{"compound": "CaY2O4", "space_group": "Fd-3m", "system": "(111) surface", "method": "DFT (r2SCAN)", "specific surface energy [J/m^2]": 1.55}
{"compound": "CoFeAlO4", "space_group": "P4_1, tetragonal", "method": "r2SCAN+U", "modulus of rigidity [GPa]": 85.7, "elastic modulus [GPa]": 226, "Poisson's ratio": 0.32, "volumetric mass density [g/cm³]": 4.89, "modulus of hydrostatic compression [GPa]": 206, "universal elastic anisotropy index": 0.42}
{"compound": "Sr2Mg2Sb3", "space_group": "C2/m", "system": "at 300 K", "method": "r2SCAN+rVV10", "phonon thermal conductivity (κph) [W/(m K)]": 2.2, "κ_lat without phonon-isotope scattering [W/(m K)]": 2.2, "lattice thermal conductivity of a polycrystal with 100 nm grains [W/(m K)]": 1.6, "phononic thermal diffusivity [mm²/s]": 1.7, "CV per unit volume [MJ/(m³ K)]": 1.28, "anharmonic phonon line width in % of frequency (heat-capacity-weighted average)": 1.3}
{"compound": "La2AgZn3In4", "space_group": "P-4m2, tetragonal", "method": "DFT (r2SCAN)", "free-carrier plasma energy without interband screening [eV]": 4.48, "minimum Drude plasma frequency over polarization directions [eV]": 4.06, "energy of the lowest plasmon mode [eV]": 11.75, "−ε1/ε2 at 633 nm": 0.17, "αs (opaque sample) [%]": 40, "luminous transmittance of a 10 nm thick film [%]": 23}
{"compound": "La2Rh3ZnGa4", "space_group": "P-4m2, tetragonal", "method": "DFT (r2SCAN)", "lanthanum 5d occupation number per atom": 2.0, "occupied La 5d band center relative to the Fermi level [eV]": -2.57, "lanthanum 4f occupation number per atom": 0.2, "occupied La 4f band center relative to the Fermi level [eV]": -1.66, "rhodium 4d occupation number per atom": 8.4, "occupied Rh 4d band center relative to the Fermi level [eV]": -2.41}
{"compound": "cubic HfPdSn(110) grown on tetragonal CuInS2(110)", "method": "r2SCAN+rVV10 with HSE06 band edges", "barrier height for holes going from HfPdSn to CuInS2 [eV]": 0.663, "barrier height for electrons going from CuInS2 to HfPdSn [eV]": 0.0556}
{"compound": "Sr2GeSe2S2", "space_group": "Ama2, orthorhombic", "system": "(100) slab, terminated by a half-occupied layer of Sr, with Se beneath, from the bulk band edges", "method": "r2SCAN+rVV10", "conduction band minimum below the vacuum level [eV]": 2.44}
{"compound": "LiFeV(P2O7)2", "space_group": "P1, triclinic", "method": "r2SCAN+U", "energy above the convex hull [meV per atom]": 8, "volumetric mass density [g/cm³]": 3.00}
{"compound": "ordered ZnSe0.5S0.5", "space_group": "R3m, rhombohedral", "system": "sulfur antisite on the zinc site, Wyck. 3a, frac. coords. 0 0 0", "method": "r2SCAN with HSE06 band edges", "remark": "further charges may be stable", "(+2/+1) CTL above the VBM [eV]": 0.13, "(+2/+1) CTL below the CBM [eV]": 2.48, "(+1/0) CTL above the VBM [eV]": 0.54, "(+1/0) CTL below the CBM [eV]": 2.08, "(0/−2) CTL above the VBM [eV]": 1.58, "(0/−2) CTL below the CBM [eV]": 1.03}
{"compound": "AgHg2BSe4", "space_group": "I-4, tetragonal", "system": "biaxial ε∥ = -0.8%, (001) plane", "method": "MACE-MPA-0 (machine-learned potential)", "frequency of the lowest Γ-point optical mode (negative values denote imaginary frequencies) [cm-1]": 24.46}
{"compound": "Rb2Bi2O5", "space_group": "P4/mmm", "method": "r2SCAN+rVV10", "volumetric mass density [g/cm³]": 6.87, "energy above the lowest-energy combination of other phases [meV per atom]": 57, "cohesive energy [eV/atom]": 3.68, "density of states at the Fermi energy [per eV per atom]": 0.12}
{"compound": "TiZnGa", "space_group": "P-6m2, hexagonal", "method": "DFT (r2SCAN)", "remark": "metallic, and in good metals electrons carry most of the heat", "electron thermal conductivity ke at 300 K (WF law) [W/(m K)]": 22, "B/G ratio": 1.42, "longitudinal wave speed cL [km/s]": 5.98, "transverse speed of sound [km/s]": 3.60, "Debye-averaged speed of sound [km/s]": 3.98, "Debye temperature (ΘD) [K]": 480, "κph,min [W/(m K)]": 1.2}
{"compound": "ordered Hg0.5Zn0.5Se", "space_group": "Pmn2_1, orthorhombic", "method": "r2SCAN+rVV10", "elastic constant C11 [GPa]": 86.7, "elastic constant C12 [GPa]": 33.6, "elastic constant C13 [GPa]": 50.2, "elastic constant C22 [GPa]": 96.6, "elastic constant C23 [GPa]": 52.4, "elastic constant C33 [GPa]": 74.6}
{"compound": "TiNb4Mo5", "space_group": "P4/mmm, tetragonal", "method": "DFT (r2SCAN)", "elastic constant C11 [GPa]": 351, "elastic constant C12 [GPa]": 145, "elastic constant C13 [GPa]": 148, "elastic constant C33 [GPa]": 348, "elastic constant C44 [GPa]": 35.5, "elastic constant C66 [GPa]": 42.4}
{"compound": "CaAgO2", "space_group": "Pmma, orthorhombic", "method": "DFT (r2SCAN)", "g(EF) [per eV per atom]": 0.22}
{"compound": "spinel MgSc2Te4", "method": "DFT (r2SCAN)", "net spin moment [μB/atom]": 0.00}